First-principles data

SevenNet-l3i5 (machine-learned potential) predicts that In$_{2}$Pd (P4/mmm) has a unit cell volume of 66.73 Å³ and a number of formula units Z of 1.
DFT (LDA) predicts that Eu9MgB20O41S2 (P63/m) has a volume of the conventional unit cell (146 atoms) of 1419 Å³.
GFN1-xTB (tight binding) gives Cu$_{8}$Pt (I4/mmm) a conventional cell volume (Z = 2) of 254.7 Å³.
DFT (r2SCAN) gives Sr (Fm-3m) a cell volume V (4 atoms) of 228.8 Å³ and a volume per atom of 57.19 Å³.
LAK predicts that LuN$_{2}$Y (P4/mmm) has a cell volume V of 57.12 Å³ and a number of atoms in the cell of 4.
hybrid DFT (HSE06) gives HoLiO$_{2}$ (P2$_{1}$/c) a conventional cell volume (Z = 4) of 203.5 Å³.
BEEF-vdW gives In$_{2}$Sb$_{2}$SeTe$_{5}$ (Pm) a unit cell volume (10 atoms) of 335.8 Å³.
PET-OMat-S (machine-learned potential) predicts that SiVW (F$\bar{4}$3m) has a unit cell volume (12 atoms) of 207.5 Å³.
PET-OMAD-S (machine-learned potential) predicts that CaRh$_{2}$Y (Cmmm) has a cell volume of 154.4 Å³ and a number of formula units Z of 2.
DFT (r2SCAN) predicts that orthorhombic NaClO4 (Cmcm) has a unit cell volume (Z = 4) of 316.8 Å³ and a volume per atom of 13.20 Å³.
hybrid DFT (HSE06) predicts that Al$_{6}$Au$_{3}$Hf$_{2}$Ni$_{2}$PtZr$_{4}$ (Cm) has a cell volume V of 625.7 Å³ and a number of formula units Z of 2.
DFT (r2SCAN) predicts that TaON (I41md) has a volume of the unit cell of 157.0 Å³ and a number of formula units Z of 4.
DFT (r2SCAN) predicts that GdInNi (P$\bar{6}$2m) has a volume of the unit cell of 183.6 Å³ and a number of formula units Z of 3.
DFT (r2SCAN) gives AgBaOS (Pmmm) a unit-cell volume of 88.40 Å³, a number of formula units Z of 1 and a volume per atom of 22.10 Å³.
DFT (r2SCAN) predicts that Ba$_{2}$Lu$_{4}$O$_{9}$Sr (R32) has a conventional cell volume (hexagonal axes, Z = 3) of 768.1 Å³.
DFT (r2SCAN) predicts that GeHg$_{2}$P$_{4}$Sn (I$\bar{4}$) has a cell volume of 382.3 Å³ and a number of formula units Z of 2.